Calculated properties

- KMgHF2 (P2/m): r2SCAN+rVV10 volume of the conventional unit cell 187.1 Å³, number of atoms in the cell 15, volume per atom 12.47 Å³
- niobium gallium carbide (R-3m): optB86b-vdW unit-cell volume (hexagonal axes) 174.1 Å³, number of atoms in the cell 12
- Ti2Pd3Ag (P4mm): LAK volume of the conventional unit cell 99.66 Å³, number of formula units Z 1
- Sc2Mg3Fe2 (Cmmm): r2SCAN meta-GGA unit cell volume (14 atoms) 278.5 Å³, volume per atom 19.89 Å³
- Ca3Mn4Si4 (I4/mmm): r2SCAN meta-GGA conventional cell volume 424.8 Å³, number of atoms in the cell 22
- LaCu2In (Pmma): r2SCAN meta-GGA cell volume (8 atoms) 165.4 Å³
- VAl (R-3m): r2SCAN meta-GGA conventional cell volume (hexagonal axes, 6 atoms) 86.30 Å³
- Sn7Ge3 (P-3): r2SCAN meta-GGA volume of the unit cell 2522 Å³, number of formula units Z 8
- SrPtAl2 (Cmcm): r2SCAN meta-GGA cell volume 357.3 Å³, number of atoms in the cell 16
- Ag2ZnSiS2Se2 (Fmm2): r2SCAN meta-GGA conventional cell volume (Z = 4) 717.0 Å³
- La4SnAsTe2 (P2/m): r2SCAN meta-GGA volume of the unit cell (8 atoms) 270.0 Å³, volume per atom 33.75 Å³
- MgCd4S2Se3 (Imm2): PET-OMat-S (machine-learned potential) unit cell volume 554.1 Å³, number of formula units Z 2, volume per atom 27.71 Å³